DFT results

formula	symmetry	functional	result	observed
Si₆B₂As₄O₂₁	P3	DFT (r2SCAN)	mass density 2.88 g/cc; formation energy with respect to competing phases 46 meV atom⁻¹; atomization energy per atom 5.75 eV atom⁻¹	-
Cu₅O₁₀P₂	P1̄	DFT (r2SCAN)	mass density 4.63 g/cc; formation energy with respect to competing phases 2 meV atom⁻¹; atomization energy per atom 4.66 eV atom⁻¹	-
ThCs₂I₆	Fm3̄m	DFT (PBE)	mass density 4.43 g/cc; formation energy with respect to competing phases -64 meV atom⁻¹; atomization energy per atom 3.18 eV atom⁻¹	-
MnSc2S4	Fd-3m	r2SCAN+rVV10	mass density 3.07 g/cc; formation energy with respect to competing phases -16 meV atom⁻¹; atomization energy per atom 5.37 eV atom⁻¹	density = 3.03 g/cm³ (spinel)
LuCsI₃	P6₃/mmc	r2SCAN+rVV10	mass density 5.61 g/cc; formation energy with respect to competing phases 84 meV atom⁻¹; atomization energy per atom 3.44 eV atom⁻¹; DOS at the Fermi level 0.31 per eV per atom	-
yttrium oxyiodide	P4/nmm	r2SCAN+D3	mass density 5.42 g/cc; formation energy with respect to competing phases -115 meV atom⁻¹	-
MoInSi2	P4/mmm	r2SCAN+rVV10	mass density 6.75 g/cc; formation energy with respect to competing phases 152 meV atom⁻¹; atomization energy per atom 4.79 eV atom⁻¹; DOS at the Fermi level 0.17 per eV per atom	-
W₂NbTe₃	P2₁/m	r2SCAN+rVV10	mass density 8.53 g/cc; formation energy with respect to competing phases 188 meV atom⁻¹; atomization energy per atom 5.29 eV atom⁻¹; DOS at the Fermi level 0.41 per eV per atom	-
VNaF₆	Fm3̄m	r2SCAN+U	mass density 2.34 g/cc; formation energy with respect to competing phases -98 meV atom⁻¹	-
BaTi(BO3)2	R-3c	r2SCAN+rVV10	mass density 4.24 g/cc; formation energy with respect to competing phases 7 meV atom⁻¹; atomization energy per atom 6.78 eV atom⁻¹	-
AlTlSi₂O₆	I4/mcm	r2SCAN+rVV10	mass density 3.92 g/cc; formation energy with respect to competing phases 391 meV atom⁻¹; atomization energy per atom 5.73 eV atom⁻¹	-
LiAlF4	C2/c	DFT (r2SCAN)	mass density 2.72 g/cc; formation energy with respect to competing phases 80 meV atom⁻¹; atomization energy per atom 5.02 eV atom⁻¹	-